DFT results

ordered CaTe₀.₇₅S₀.₂₅ (space group R3m)
functional: r²SCAN+rVV10
unit cell volume (hexagonal axes, 24 atoms): 959.8 Å³